Computed values

* AlSc3N4 (C2/m, No. 12): PBEsol unit cell volume 168.4 Å³, number of formula units Z 2
* BaBi2Al2O7 (R32): r²SCAN volume of the unit cell (hexagonal axes, 36 atoms) 638.1 Å³
* BAlPSb (Pmm2, No. 25): PET-OMat-S (machine-learned potential) cell volume 77.39 Å³, number of atoms in the cell 4
* Al4CoNiIr2 (Cmmm, No. 65): SevenNet-0 (machine-learned potential) conventional cell volume (Z = 2) 204.9 Å³
* Hg4ZnSe2Te3 (R3m): Stillinger-Weber (force field) cell volume (hexagonal axes) 903.3 Å³, number of formula units Z 3, volume per atom 30.11 Å³
* Ca2La2In2N (I41/amd): HSE06 volume of the unit cell (Z = 4) 738.9 Å³
* Sn3SiC4 (P-6m2, No. 187): rev-vdW-DF2 unit cell volume 126.6 Å³, number of formula units Z 1
* AgNiAs (F-43m, No. 216): WC volume of the conventional unit cell 192.8 Å³, number of formula units Z 4
* NbTa4VC6 (P3m1, No. 156): r²SCAN unit cell volume (12 atoms) 129.5 Å³, volume per atom 10.79 Å³
* In2Eu3P4 (Pnnm, No. 58): optB86b-vdW cell volume V 439.0 Å³, number of atoms in the cell 18, volume per atom 24.39 Å³
* diamond cubic Si (Fd-3m, No. 227): PBEsol volume of the conventional unit cell 160.6 Å³, number of atoms in the cell 8
* InRhU (P-62m, No. 189): PET-OMat-S (machine-learned potential) (remark: doubtful: it relaxed to a cell whose proportions differ from the given one's by over 8%) unit-cell volume (9 atoms) 191.1 Å³, volume per atom 21.23 Å³
* Ba4GeSeTe4 (R3m, No. 160): MACE-MPA-0 (machine-learned potential) cell volume V (hexagonal axes, Z = 3) 1180 Å³
* Li3SbO4 (P2/c, No. 13): r²SCAN unit-cell volume (16 atoms) 150.2 Å³
* NbZrO4F (Cc, No. 9): r²SCAN volume of the conventional unit cell 358.1 Å³, number of atoms in the cell 28
* Nb2MoReSe8 (P3m1): r2SCAN+rVV10 unit cell volume (12 atoms) 257.4 Å³, volume per atom 21.45 Å³
* TaSrO3 (P4/mbm, No. 127): r²SCAN cell volume V (Z = 2) 130.6 Å³
* SnNiCuAu (Ama2, No. 40): PBEsol unit cell volume 236.4 Å³, number of atoms in the cell 16
* Zn2SeTe (P3m1, No. 156): LDA volume of the unit cell (4 atoms) 98.25 Å³, volume per atom 24.56 Å³
* NaNO2 (Imm2): PBE+D3(BJ) unit-cell volume (8 atoms) 107.0 Å³
* GaFe2K3O6 (P2_1, No. 4): r²SCAN volume of the conventional unit cell (Z = 4) 753.6 Å³, volume per atom 15.70 Å³
* corundum-type Ga2O3: PET-OMAD-S (machine-learned potential) unit-cell volume (hexagonal axes, Z = 6) 291.7 Å³
* NiIn2 (Fm-3m): r²SCAN unit cell volume 234.8 Å³, number of atoms in the cell 12
* In2GaAlSe6 (C2/c): HSE06 unit cell volume 1075 Å³, number of atoms in the cell 40, volume per atom 26.86 Å³